We ran DFT (r2SCAN) on NbW<sub>3</sub>Mo<sub>4</sub> [Pmmm, #47] and found that its Nb 4d PDOS per atom integrated over occupied states is 4.1, its niobium 4d band centre (filled states only, Fermi level at zero) is -2.57 eV, its W 5d PDOS per atom integrated over occupied states is 4.8, its tungsten 5d band centre (filled states only, Fermi level at zero) is -2.95 eV, its Mo 4d PDOS per atom integrated over occupied states is 5.2 and its molybdenum 4d band centre (filled states only, Fermi level at zero) is -2.79 eV. We ran DFT (r2SCAN) on Ho<sub>2</sub>MgGe<sub>2</sub> [P4/mbm, #127] and found that its Ho 5d PDOS per atom integrated over occupied states is 2.3, its holmium 5d band centre (filled states only, Fermi level at zero) is -2.22 eV, its Ge 4s PDOS per atom integrated over occupied states is 1.4, its germanium 4s band centre (filled states only, Fermi level at zero) is -8.87 eV, its Ge 4p PDOS per atom integrated over occupied states is 3.2 and its germanium 4p band centre (filled states only, Fermi level at zero) is -2.73 eV. When Li<sub>2</sub>Ni(PO<sub>4</sub>)F [Pnma, #62] is calculated with r2SCAN+U, the Ni 3d PDOS per atom integrated over occupied states is 8.2, the centre of gravity of the occupied Ni 3d states with respect to the top of the valence band is -2.41 eV, the P 3p PDOS per atom integrated over occupied states is 1.1, the centre of gravity of the occupied P 3p states with respect to the top of the valence band is -5.48 eV, the O 2p PDOS per atom integrated over occupied states is 5.1 and the centre of gravity of the occupied O 2p states with respect to the top of the valence band is -3.23 eV. When Ag<sub>5</sub>NpCl<sub>12</sub> [P-1, #2] is calculated with r2SCAN+rVV10, the Ag 4d PDOS per atom integrated over occupied states is 9.7, the centre of gravity of the occupied Ag 4d states with respect to the top of the valence band is -2.77 eV, the Np 6d PDOS per atom integrated over occupied states is 2.1, the Np 5f PDOS per atom integrated over occupied states is 3.9, the centre of gravity of the occupied Np 5f states with respect to the top of the valence band is -1.03 eV and the Cl 3p PDOS per atom integrated over occupied states is 5.4. When La<sub>2</sub>IrGa<sub>3</sub> [Fmmm, #69] is calculated with DFT (r2SCAN), the Ga 4s PDOS per atom integrated over occupied states is 1.1, the gallium 4s band centre (filled states only, Fermi level at zero) is -6.53 eV, the Ga 4p PDOS per atom integrated over occupied states is 2.2 and the gallium 4p band centre (filled states only, Fermi level at zero) is -2.37 eV. We ran DFT (r2SCAN) on Pr<sub>6</sub>Ti<sub>2</sub>O<sub>6</sub>S<sub>7</sub> [P2<sub>1</sub>/m, #11] and found that its Pr 5d PDOS per atom integrated over occupied states is 1.5, its centre of gravity of the occupied Pr 5d states with respect to the top of the valence band is -3.08 eV, its Ti 3d PDOS per atom integrated over occupied states is 2.1, its centre of gravity of the occupied Ti 3d states with respect to the top of the valence band is -4.07 eV, its O 2p PDOS per atom integrated over occupied states is 4.8 and its centre of gravity of the occupied O 2p states with respect to the top of the valence band is -3.58 eV. When La<sub>5</sub>Ru<sub>2</sub>Ga [I4/mcm, #140] is calculated with DFT (r2SCAN), the Ga 4s PDOS per atom integrated over occupied states is 1.2, the gallium 4s band centre (filled states only, Fermi level at zero) is -5.82 eV, the Ga 4p PDOS per atom integrated over occupied states is 2.3 and the gallium 4p band centre (filled states only, Fermi level at zero) is -1.14 eV. When SrCaPo<sub>2</sub> [R-3m, #166] is calculated with r2SCAN+rVV10, the Po 6p PDOS per atom integrated over occupied states is 5.4 and the centre of gravity of the occupied Po 6p states with respect to the top of the valence band is -1.57 eV. When monoclinic C14H8AgN5 [C2/c] is calculated with r2SCAN+rVV10, the H 1s PDOS per atom integrated over occupied states is 0.7 and the centre of gravity of the occupied H 1s states with respect to the top of the valence band is -6.67 eV. When Mg<sub>2</sub>In<sub>6</sub>Bi [C2/m, #12] is calculated with DFT (r2SCAN), the Bi 6p PDOS per atom integrated over occupied states is 3.4 and the bismuth 6p band centre (filled states only, Fermi level at zero) is -2.94 eV. When Hf<sub>4</sub>C<sub>2</sub>N [C2/m, #12] is calculated with DFT (r2SCAN), the Hf 5d PDOS per atom integrated over occupied states is 2.8, the hafnium 5d band centre (filled states only, Fermi level at zero) is -2.97 eV, the C 2p PDOS per atom integrated over occupied states is 3.3, the carbon 2p band centre (filled states only, Fermi level at zero) is -3.33 eV, the N 2p PDOS per atom integrated over occupied states is 4.1 and the nitrogen 2p band centre (filled states only, Fermi level at zero) is -4.61 eV. We ran DFT (r2SCAN) on Hf<sub>3</sub>Fe<sub>2</sub>Au [P4/mmm, #123] and found that its Hf 5d PDOS per atom integrated over occupied states is 3.1, its hafnium 5d band centre (filled states only, Fermi level at zero) is -2.37 eV, its Fe 3d PDOS per atom integrated over occupied states is 6.9, its iron 3d band centre (filled states only, Fermi level at zero) is -1.73 eV, its Au 5d PDOS per atom integrated over occupied states is 9.5 and its gold 5d band centre (filled states only, Fermi level at zero) is -5.46 eV.